First-principles data

r²SCAN gives tetragonal ZrPd5Al4 in P4/mmm a product of resistivity and electron mean free path along the least favourable axis of 18.9 ×10⁻¹⁶ Ω m² and a transport spin polarisation of 1 %.

r²SCAN predicts that trigonal CaAlIrO6 in P-31c has a magnitude of the Al quadrupole coupling constant of 1.70 MHz, a highest NQR transition frequency for Al of 0.452 MHz, an electric field gradient (EFG) V_zz at oxygen nuclei of 6.73 ×10²¹ V/m², a η_Q(O) of 0.39, a magnitude of the O quadrupole coupling constant of 4.16 MHz and a highest NQR transition frequency for O of 1.21 MHz.

GGA-PBEsol predicts that tetragonal CsN3 in I4/mcm has a low-frequency dielectric constant of 6.3.

r²SCAN+rVV10 predicts that Ru(0001) on NbN(001) (rock salt structure) has a W_sep of 3.44 J/m², an adhesion work (no more than twice the surface energy of the metal) of 3.44 J/m², a wetting angle θ of 86.5 degrees and an interfacial separation of 2.17 angstrom.

HSE predicts that cubic ZrIrAgAl in F-43m has a frequency of the lowest Γ-point optical mode (negative values denote imaginary frequencies) of 62.56 1/cm.

r²SCAN predicts that monoclinic Li3NdBi2S6 in C2/m has an effective mass m_n* for electrons 4° away from the a axis of 0.42 m_0, an effective mass of electrons along the crystallographic b axis of 0.44 m_0 and an electron m* at 4° relative to the a–b plane normal of 4.0 m_0.

r²SCAN+rVV10 predicts that tetragonal ZnInGaTe4 in I-4 has a K of 35.0 GPa.

GGA-PBEsol predicts that trigonal Ba3FeBi2O9 in P-3m1 (1.5 GPa) has a frequency of the lowest Γ-point optical mode (negative values denote imaginary frequencies) of 27.49 1/cm.